Simulation summary

According to r²SCAN, Fe4Ni15Al (space group P4/mmm) has a net magnetic moment of 1.12 μB/atom.
According to r²SCAN+D3(BJ), Zr2TiS4Se2 (space group P3m1) (+2% uniaxial strain along [11-20]) has a calculated smallest direct gap of 0.235 eV.
At the r²SCAN level, Cu2NiPt8 (space group C2/m) shows a calculated band gap with spin-orbit coupling of 0.00 eV.
According to SevenNet-l3i5 (machine-learned potential), TaNi3 (space group Pmmn) (+2% uniaxial strain along [100]) has an energy relative to the unstrained cell of 2.811 meV/atom and a uniaxial stress, positive in tension of 3.709 GPa.
At the r²SCAN+rVV10 level, FrI5K4 (space group Immm) shows a distance to the next valence band of 0.00 eV.
At the r²SCAN+U level, F8MnY2 (space group C2/m) shows a mean field temperature of 6.9 K, a Curie Weiss temperature of -7.1 K, a magnon bandwidth of 0.71 meV and a fastest magnon speed of 0.39 km/s.
At the SevenNet-0 (machine-learned potential) level, AsGaCl6 (space group R-3) shows a volume of 25.0 Å³/atom.
At the r²SCAN level, Nb2NiSi2 (space group C2/m) shows a resistivity times mean free path along worst axis of 50.2 ×10⁻¹⁶ Ω m².
According to r²SCAN, the (0001) surface of C3NTa6 (space group R3) (half a layer of C termination above N) has a work function of 5.14 eV.
At the r²SCAN level, LaPd6Al12 (space group R-3m) shows a calculated band gap of 0.00 eV.
According to r²SCAN, lanthanum in contact with boron arsenide (001) has an interface energy of -2.41 J/m².
According to DD-RSH-CAM, Nb replacing Hf in strontium hafnate (space group Pnma) has an emission width at 300 K (hole capture at charge 0) of 0.76 eV.